First-principles data

tetragonal Ti-Mo-Ni-Ag compound TiMoNi₄Ag₂ in P4̄m2 by HSE => net spin moment 0.53 μB per atom
monoclinic DyMoO₄F in P2₁/c by r²SCAN => cell volume per atom 13.9 Å3/atom
monoclinic ScSi₄B₁₈C in C2/m by r²SCAN => E_f -0.20 eV/atom
Ba5LaS6 in C2/m by r2SCAN+rVV10 => real part of the dielectric constant at a wavelength of 633 nm 3.3, imaginary dielectric function ε2(633 nm) 0.22
monoclinic Ir-Cu-Zn compound IrCuZn in C2/m by r²SCAN => absorptive part of the interband relative permittivity at 3 eV 17, absorptive part of the interband relative permittivity at 5 eV 7.5
orthorhombic Ca-Al-In compound Ca₂Al₂In in Immm by rVV10 => density of states within about 0.2 eV of the Fermi energy 0.637 states/eV per atom
cubic copper vanadium selenide Cu₃VSe₄ in P4̄3m by r²SCAN => frequency ω of the strongest infrared-active mode 350 cm-1, maximum IR mode intensity 168 km/mol, IR intensity summed over all modes 228 km/mol, highest polar LO phonon frequency 353 cm-1
KBaOsO4 in I4mm by r²SCAN => 3p-projected electron count per K site in the occupied bands 5.9, occupied K 3p band center relative to the valence band maximum -12.92 eV, 5p-projected electron count per Ba site in the occupied bands 5.9, occupied Ba 5p band center relative to the valence band maximum -11.83 eV, 5d-projected electron count per Os site in the occupied bands 5.3, occupied Os 5d band center relative to the valence band maximum -4.47 eV
monoclinic BaH₄O₂Br₂ in C2/m by GGA-PBEsol => cell volume per atom 23.4 Å3/atom
tetragonal BaAgTeF in P4/nmm, N-for-Te substitution (NTe) by r2SCAN+rVV10 with HSE06 band edges (remark: further charges may be stable) => unpaired-spin count for q = 0 1, unpaired-spin count for q = -1 0.00
GeSiTeS glass (atomic ratio Ge:Si:Te:S = 12:26:9:53) by r2SCAN with HSE06's shift (remark: a learned potential made the glass; this method failed a lab check: Tauc gap, between like materials) => theoretical E_Tauc 2.025 eV
rhombohedral Sc-Ni-Zn compound Sc₃Ni₄Zn in R3̄m by r²SCAN => bare intraband plasma frequency ħω_p 5.23 eV, smallest eigenvalue of the unscreened plasma frequency tensor 5.15 eV, lowest-energy plasmon 13.74 eV, plasmonic quality factor −ε1/ε2 at 633 nm 0.21, solar absorptance at zero transmittance 39 %, visible light transmittance of a 10 nm film 41 %
monoclinic C₂H₆TeI₂ in C2/c by r2SCAN+rVV10 => B/G ratio 2.56, longitudinal speed of sound 2.02 km s⁻¹, shear wave velocity 1.02 km s⁻¹, average sound velocity 1.14 km s⁻¹, Debye temperature (ΘD) 130 K, glass limit of κ_lat 0.33 W/m·K
Co₂FeAl (110) (Fm3̄m)/KMgH₃ (110) (Pm3̄m) junction by r2SCAN+rVV10 (remark: this method failed a lab check: work of separation) => work of separation (WoS) 1.36 J/m^2
orthorhombic thallium praseodymium manganese telluride TlPr₂MnTe₅ in Pmmn by r²SCAN => theoretical density 6.57 g/cc, formation energy with respect to competing phases 50 meV atom⁻¹, DOS at EF 0.07 per eV per atom
Sn₂₀.₃In₇.₁Si₅Zn₃.₂O₆₄.₄ glass by r2SCAN+rVV10 (remark: a learned potential made the glass) => average Born dynamical charge of indium 3.35 e, average Born dynamical charge of oxygen -2.00 e, average Born dynamical charge of silicon 3.32 e, average Born dynamical charge of tin 4.01 e, average Born dynamical charge of zinc 2.22 e